| Formula | Space group | Functional | Result |
|---|---|---|---|
| Cu5Ba10O17 | P-1 | r2SCAN | elastic constant (C45) -2.6 GPa; elastic constant (C46) 1.6 GPa; elastic constant (C56) 1.7 GPa |
| TaHfCa2N4 | P2/m | MACE-MPA-0 (machine-learned potential) | bulk modulus 172 GPa |